Calculated properties

Compound, Space group, Case, Functional, Remark, Result
BiInS, "C2/m, monoclinic", -, r2SCAN shifted to the HSE06 gap+SOC, -, refractive index at 589 nm (along b) 3.52; refractive index at 589 nm (nearly perpendicular to the bc plane) 3.36; refractive index at 589 nm (at 7° from c) 4.02
HfIr6Ga5, Immm, -, r2SCAN meta-GGA, -, states at Fermi level with spin-orbit coupling 0.26 per eV per atom
LaAuZn3, "Cmcm, orthorhombic", -, r2SCAN meta-GGA, -, density 8.85 g/cm³; energy above competing phases 10 meV/atom; cohesive energy 2.85 eV/atom; states at Fermi level 0.80 per eV per atom
"amorphous silicon yttrium oxynitride (Y/(Si+Y) = 0.09, N/(N+O) = 0.17)", -, -, r2SCAN+rVV10, a learned potential made the glass, Cahill-Pohl minimum thermal conductivity at 300 K 1.1 W/(m K); Cahill-Pohl minimum thermal conductivity at high temperature 1.4 W/(m K); longitudinal speed of sound 6.46 km/s; transverse speed of sound 3.83 km/s
BaMgZn2, "Amm2, orthorhombic", -, MACE-MPA-0 (machine-learned potential), -, lowest optical phonon at the zone centre (negative if imaginary) 57.50 cm⁻¹
Ba2SbTe5, I4mm, -, r2SCAN+rVV10, -, field gradient Vzz (Ba) 1.41 ×10²¹ V/m²; field gradient's asymmetry (Ba) 0.78; quadrupole coupling size (Ba) 8.05 MHz; highest NQR line (Ba) 4.42 MHz; field gradient Vzz (Sb) 15.3 ×10²¹ V/m²; field gradient's asymmetry (Sb) 0.00
Y3Ru3Zn8, Immm, -, r2SCAN meta-GGA, -, interband ε2 (0.5 eV) 95; interband ε2 (0.75 eV) 72; interband ε2 (1 eV) 57; interband ε2 (1.25 eV) 43; interband ε2 (1.5 eV) 31; interband ε2 (2 eV) 21
Gd6TcO12, "R-3, rhombohedral", -, r2SCAN meta-GGA, -, magnetisation 0.044 T
Fe3Co7, P4/mmm, (105) surface, r2SCAN meta-GGA, -, surface energy 2.57 J/m2
Y5Ti3N8, R-3m, C2/m order with 50% unlike pairs, DFT (PBEsol), -, volume 12.2 Å³/atom
Te3Se4, C2/m, electrons, HSE06+SOC, -, Seebeck coefficient at 900 K (doping 1e+18 per cm³) 7 μV/K; Seebeck coefficient at 900 K (doping 1e+19 per cm³) 8 μV/K; Seebeck coefficient at 900 K (doping 1e+20 per cm³) 9 μV/K; Seebeck coefficient at 900 K (doping 1e+21 per cm³) 20 μV/K
LuY3O6, "C2, monoclinic", "vacant yttrium site, 4c position, (x, y, z) = (0.0, 0.28, 0.25), growth chemical potentials minimizing the defect's E_form", r2SCAN with HSE06 band edges, -, formation energy with Fermi level in mid gap 2.67 eV